Computed values

Calculations on HgGaBr4 (space group P-1) (+4.5% biaxial strain in the (001) plane) with HSE06+D3 yield a unit cell dimension a of 7.165 Å, a b-axis lattice constant of 7.334 Å, a c-axis lattice parameter of 9.743 Å, a D_calc of 4.538 g/cm^3, a nearest-neighbor distance averaged over all atoms of 2.385 Å and a minimum distance from Br to its nearest neighbors of 2.309 Å.